At the r2SCAN+rVV10 level, ScUS4 [C2/m] shows a volume of 25 Å³ per atom. At the PBEsol level, AlCoTi [No. 107] (uniaxial strain ε = -1% along [001]) shows a volume of 13 Å³ per atom.